formula  space group  theory  result
HgVAsO$_6$  P312  r2SCAN + SOC  valence-band spin-splitting energy 10 meV; conduction-electron spin splitting 0.00 meV
Tl$_2$SbBr$_5$  C2  r2SCAN + SOC  valence-band spin-splitting energy 61 meV; conduction-electron spin splitting 4 meV
AgBi5Se8  F-43m  r2SCAN + SOC  valence-band spin-splitting energy 37 meV; conduction-electron spin splitting 0.00 meV
C$_2$PN$_3$Cl$_4$  Cmcm  r2SCAN + SOC  valence-band spin-splitting energy 0.00 meV; linear-in-k valence-band spin-splitting parameter 0.00 eV Å; conduction-electron spin splitting 0.00 meV; CB spin-splitting coefficient α 0.00 eV Å
BiAuO$_3$  Pbcm  r2SCAN + SOC  valence-band spin-splitting energy 0.00 meV; linear-in-k valence-band spin-splitting parameter 0.00 eV Å; conduction-electron spin splitting 0.00 meV; CB spin-splitting coefficient α 0.00 eV Å
Mg(AsF$_6$)$_2$  P-1  r2SCAN + SOC  valence-band spin-splitting energy 0.00 meV; linear-in-k valence-band spin-splitting parameter 0.00 eV Å; conduction-electron spin splitting 0.00 meV; CB spin-splitting coefficient α 0.00 eV Å
Cs$_2$NaYAt$_6$  Fm-3m  r2SCAN + SOC  valence-band spin-splitting energy 0.00 meV; linear-in-k valence-band spin-splitting parameter 0.00 eV Å; conduction-electron spin splitting 0.00 meV; CB spin-splitting coefficient α 0.00 eV Å
K$_2$In$_3$GaBr$_6$  C2/m  r2SCAN + SOC  valence-band spin-splitting energy 0.00 meV; linear-in-k valence-band spin-splitting parameter 0.00 eV Å; conduction-electron spin splitting 0.00 meV; CB spin-splitting coefficient α 0.00 eV Å
CuGaP$_2$Cl$_4$  Ccce  r2SCAN + SOC  valence-band spin-splitting energy 0.00 meV; linear-in-k valence-band spin-splitting parameter 0.00 eV Å; conduction-electron spin splitting 0.00 meV; CB spin-splitting coefficient α 0.00 eV Å
C$_8$H$_5$Br$_3$FNO  P-1  r2SCAN + SOC  valence-band spin-splitting energy 0.00 meV; linear-in-k valence-band spin-splitting parameter 0.00 eV Å; conduction-electron spin splitting 0.00 meV; CB spin-splitting coefficient α 0.00 eV Å
MgZnPtO4  Imma  r2SCAN + SOC  valence-band spin-splitting energy 0.00 meV; linear-in-k valence-band spin-splitting parameter 0.00 eV Å; conduction-electron spin splitting 0.00 meV; CB spin-splitting coefficient α 0.00 eV Å
SnO  Pca2$_1$  r2SCAN + SOC  valence-band spin-splitting energy 15 meV; conduction-electron spin splitting 66 meV
GaSe  C2/m  r2SCAN + SOC  valence-band spin-splitting energy 0.00 meV; linear-in-k valence-band spin-splitting parameter 0.00 eV Å; conduction-electron spin splitting 0.00 meV; CB spin-splitting coefficient α 0.00 eV Å
Rb$_3$NaBr$_4$  Cmmm  r2SCAN + SOC  valence-band spin-splitting energy 0.00 meV; linear-in-k valence-band spin-splitting parameter 0.00 eV Å; conduction-electron spin splitting 0.00 meV; CB spin-splitting coefficient α 0.00 eV Å
Ba$_{16}$Re$_6$O$_{37}$  C2/m  r2SCAN + SOC  valence-band spin-splitting energy 0.00 meV; linear-in-k valence-band spin-splitting parameter 0.00 eV Å; conduction-electron spin splitting 0.00 meV; CB spin-splitting coefficient α 0.00 eV Å
C9H12N2O3  P-1  r2SCAN + SOC  valence-band spin-splitting energy 0.00 meV; linear-in-k valence-band spin-splitting parameter 0.00 eV Å; conduction-electron spin splitting 0.00 meV; CB spin-splitting coefficient α 0.00 eV Å
(N$_2$H$_5$)$_2$(C$_6$O$_4$Cl$_2$)  P2$_1$/c  r2SCAN + SOC  valence-band spin-splitting energy 0.00 meV; linear-in-k valence-band spin-splitting parameter 0.00 eV Å; conduction-electron spin splitting 0.00 meV; CB spin-splitting coefficient α 0.00 eV Å
Nb$_2$AsS$_{10}$  P2$_1$2$_1$2  r2SCAN + SOC  valence-band spin-splitting energy 1 meV; conduction-electron spin splitting 0.00 meV
NaSrYH$_6$  P3  r2SCAN + SOC  valence-band spin-splitting energy 0.00 meV; linear-in-k valence-band spin-splitting parameter 0.05 eV Å; conduction-electron spin splitting 7 meV
BaSnPoO$_6$  P312  r2SCAN + SOC  valence-band spin-splitting energy 27 meV; conduction-electron spin splitting 0.00 meV
C8H7IO2Ru  P-1  r2SCAN + SOC  valence-band spin-splitting energy 0.00 meV; linear-in-k valence-band spin-splitting parameter 0.00 eV Å; conduction-electron spin splitting 0.00 meV; CB spin-splitting coefficient α 0.00 eV Å
C$_6$H$_5$ClN$_2$O$_2$  P-1  r2SCAN + SOC  valence-band spin-splitting energy 0.00 meV; linear-in-k valence-band spin-splitting parameter 0.00 eV Å; conduction-electron spin splitting 0.00 meV; CB spin-splitting coefficient α 0.00 eV Å
RbHgCl$_3$  C2/m  r2SCAN + SOC  valence-band spin-splitting energy 0.00 meV; linear-in-k valence-band spin-splitting parameter 0.00 eV Å; conduction-electron spin splitting 0.00 meV; CB spin-splitting coefficient α 0.00 eV Å
Na$_2$CaTiO$_4$  I-42m  r2SCAN + SOC  valence-band spin-splitting energy 0.00 meV; conduction-electron spin splitting 0.00 meV
Cs$_2$Na$_2$P$_2$S$_6$  C2/m  r2SCAN + SOC  valence-band spin-splitting energy 0.00 meV; linear-in-k valence-band spin-splitting parameter 0.00 eV Å; conduction-electron spin splitting 0.00 meV; CB spin-splitting coefficient α 0.00 eV Å
ZnV$_2$O$_2$F$_8$  P-1  r2SCAN + SOC  valence-band spin-splitting energy 0.00 meV; linear-in-k valence-band spin-splitting parameter 0.00 eV Å; conduction-electron spin splitting 0.00 meV; CB spin-splitting coefficient α 0.00 eV Å
Y$_7$C$_2$NI$_{12}$  P-1  r2SCAN + SOC  valence-band spin-splitting energy 0.00 meV; linear-in-k valence-band spin-splitting parameter 0.00 eV Å; conduction-electron spin splitting 0.00 meV; CB spin-splitting coefficient α 0.00 eV Å
Ra$_3$Ti$_2$O$_7$  I4/mmm  r2SCAN + SOC  valence-band spin-splitting energy 0.00 meV; linear-in-k valence-band spin-splitting parameter 0.00 eV Å; conduction-electron spin splitting 0.00 meV; CB spin-splitting coefficient α 0.00 eV Å
GaPO$_4$·H$_2$O  C2/c  r2SCAN + SOC  valence-band spin-splitting energy 0.00 meV; linear-in-k valence-band spin-splitting parameter 0.00 eV Å; conduction-electron spin splitting 0.00 meV; CB spin-splitting coefficient α 0.00 eV Å
Cd$_2$(BO$_3$)(OH)·H$_2$O  P1  r2SCAN + SOC  valence-band spin-splitting energy 4 meV; conduction-electron spin splitting 0.00 meV
ordered LiMg₀.₅Cd₀.₅Cl₃  R3, #146  r2SCAN + SOC  valence-band spin-splitting energy 21 meV; conduction-electron spin splitting 0.00 meV
K$_3$InSe$_3$  C2/m  r2SCAN + SOC  valence-band spin-splitting energy 0.00 meV; linear-in-k valence-band spin-splitting parameter 0.00 eV Å; conduction-electron spin splitting 0.00 meV; CB spin-splitting coefficient α 0.00 eV Å